Simulation summary

According to r2SCAN+rVV10 with HSE06 band edges, the point defect V(Cd) in ordered CdTe0.5Se0.25S0.25 (space group I-42m, no. 121) (remark: further charges may be stable) has a (2+/0) CTL above the VBM of 0.12 eV, a (2+/0) CTL below the CBM of 1.26 eV, a (0/2-) CTL above the VBM of 0.69 eV and a (0/2-) CTL below the CBM of 0.69 eV.

At the hybrid DFT (HSE06) level, the point defect Ag(In) in orthorhombic InAgS2 (remark: further charges may be stable) shows a (0/-) CTL above the VBM of 0.39 eV, a (0/-) CTL below the CBM of 1.22 eV, a (-/2-) CTL above the VBM of 1.10 eV and a (-/2-) CTL below the CBM of 0.51 eV.

At the r2SCAN with HSE06 band edges level, the point defect V(N) in Al2C3N6 (space group R-3c, no. 167) (remark: further charges may be stable) shows a (+/0) CTL above the VBM of 3.19 eV and a (+/0) CTL below the CBM of 0.99 eV.

At the hybrid DFT (HSE06) level, interstitial Ga in chalcopyrite AgGaS2 (space group I-42d) (remark: further charges may be stable) shows a (+/0) CTL above the VBM of 2.25 eV and a (+/0) CTL below the CBM of 0.03 eV.

At the r2SCAN with HSE06 band edges level, N on O's site in SiO2 (space group I-42d) shows a (+/0) CTL above the VBM of 1.28 eV, a (+/0) CTL below the CBM of 6.42 eV, a (0/-) CTL above the VBM of 4.00 eV and a (0/-) CTL below the CBM of 3.71 eV.

According to hybrid DFT (HSE06), the point defect V(O) in NbCuO3 (space group P21/c, no. 14) (4e site (0.25, 0.62, 0.01)) (remark: further charges may be stable) has a (2+/0) CTL above the VBM of 1.29 eV and a (2+/0) CTL below the CBM of 0.53 eV.

According to hybrid DFT (HSE06), interstitial H in BaSiN2 (space group Cmce) has a (+/-) CTL above the VBM of 2.56 eV and a (+/-) CTL below the CBM of 1.56 eV.

According to r2SCAN with HSE06 band edges, the point defect Tb(Sr) in MgSrB2O5 (space group P21/c, no. 14) (remark: 4f levels left out) has a (+/-) CTL above the VBM of 5.42 eV and a (+/-) CTL below the CBM of 1.20 eV.

According to hybrid DFT (HSE06), the point defect Mg(In) in AlIn2N3 (space group Cmc21, no. 36) (remark: further charges may be stable) has a (0/-) CTL above the VBM of 0.31 eV and a (0/-) CTL below the CBM of 1.75 eV.

At the DD-RSH-CAM level, the point defect B(Ge) in diamond-cubic Ge shows a (0/-) CTL above the VBM of 0.01 eV and a (0/-) CTL below the CBM of 0.68 eV. In the lab, Ge (Fd-3m) shows a defect level above the valence band of 10.47 meV (for B, acceptor, ground state) and a defect level above the valence band of 0.0104 eV (for B, acceptor, Ge site).

According to DD-RSH-CAM, the point defect Mo(Nd) in β-Mo2NdRbO8 (remark: 4f levels left out) has a (3+/2+) CTL above the VBM of 2.12 eV, a (3+/2+) CTL below the CBM of 5.03 eV, a (2+/+) CTL above the VBM of 2.96 eV, a (2+/+) CTL below the CBM of 4.19 eV, a (+/0) CTL above the VBM of 4.13 eV and a (+/0) CTL below the CBM of 3.02 eV.

At the r2SCAN+rVV10 with HSE06 band edges level, the point defect O(i) in α-Bi2O5Se (space group Aem2, no. 39) (remark: further charges may be stable) shows a (0/2-) CTL above the VBM of 2.29 eV and a (0/2-) CTL below the CBM of 1.77 eV.

At the hybrid DFT (HSE06) level, the point defect Nd(Cd) in Cd4OS3 (space group Pmn21, no. 31) (4b position, fractional coordinates 0.23, 0.68, 0.0) (remark: 4f levels left out) shows a (+/0) CTL above the VBM of 1.75 eV and a (+/0) CTL below the CBM of 0.02 eV.

At the r2SCAN with HSE06 band edges level, the point defect La(Ti) in tetragonal TiBaO3 (space group P4mm, no. 99) (remark: further charges may be stable; By its imaginary polar vibration the perfect crystal would distort at 0 K, and these numbers are for the undistorted form) shows a (0/-) CTL above the VBM of 0.41 eV and a (0/-) CTL below the CBM of 2.90 eV.

According to r2SCAN with HSE06 band edges, the point defect Fe(Mg) in InMg2PN4 (space group Pmn21, no. 31) has a (+/0) CTL above the VBM of 2.06 eV and a (+/0) CTL below the CBM of 1.16 eV.

According to hybrid DFT (HSE06), the Al(Zr)–Ga(Hf) complex in ordered Hf0.5Zr0.5O2 (space group Pc, no. 7) (ordered arrangement of the alloy atoms) (remark: the host may rearrange around Al_Zr–Ga_Hf(+1); the host may rearrange around Al_Zr–Ga_Hf(0)) has a (+/0) CTL above the VBM of 0.81 eV and a (+/0) CTL below the CBM of 4.77 eV.

At the hybrid DFT (HSE06) level, the point defect V(Ga) in GaYBa2Te5 (space group Cmc21, no. 36) shows a (+/-) CTL above the VBM of 0.71 eV and a (+/-) CTL below the CBM of 0.37 eV.

According to DFT (r2SCAN), the V(As)–V(Ga) complex in CuAu-type In0.5Ga0.5As (ordered arrangement of the alloy atoms) has a (0/2-) CTL above the VBM of 0.19 eV.

At the r2SCAN+rVV10 with HSE06 band edges level, the point defect Si(In) in zincblende InP (space group F-43m, no. 216) (remark: further charges may be stable) shows a (+/0) CTL above the VBM of 1.41 eV and a (+/0) CTL below the CBM of 0.01 eV. Experiment gives InP (F-43m) a defect level below the conduction band of 7 meV (for Si, donor).

According to hybrid DFT (HSE06), the point defect Sm(Hf) in Hf2ON2 (space group I4/mmm, no. 139) (remark: further charges may be stable; 4f levels left out) has a (0/-) CTL above the VBM of 0.06 eV and a (0/-) CTL below the CBM of 2.96 eV.

According to r2SCAN with HSE06 band edges, the point defect O(i) in α-quartz-type GaAsO4 (space group P3121, no. 152) has a (0/-) CTL above the VBM of 3.42 eV, a (0/-) CTL below the CBM of 1.98 eV, a (-/2-) CTL above the VBM of 3.74 eV and a (-/2-) CTL below the CBM of 1.66 eV.

According to DFT (r2SCAN), B on Ga's site next to interstitial Ga in wurtzite GaN (space group P63mc) (remark: the host may rearrange around B_Ga–Ga_i(-1)) has a (0/-) CTL above the VBM of 2.61 eV.

According to hybrid DFT (HSE06), the point defect V(O) in Y3LuO6 (space group C2, no. 5) (4c site (0.14, 0.38, 0.26)) has a (2+/+) CTL above the VBM of 3.00 eV, a (2+/+) CTL below the CBM of 2.59 eV, a (+/0) CTL above the VBM of 4.07 eV, a (+/0) CTL below the CBM of 1.52 eV, a (0/-) CTL above the VBM of 5.42 eV and a (0/-) CTL below the CBM of 0.18 eV.

According to DD-RSH-CAM, interstitial Hf in Hf3ZrS8 (space group R-3m) (remark: further charges may be stable) has a (+/0) CTL above the VBM of 1.69 eV, a (+/0) CTL below the CBM of 0.25 eV, a (0/-) CTL above the VBM of 1.82 eV, a (0/-) CTL below the CBM of 0.13 eV, a (-/2-) CTL above the VBM of 1.89 eV and a (-/2-) CTL below the CBM of 0.06 eV.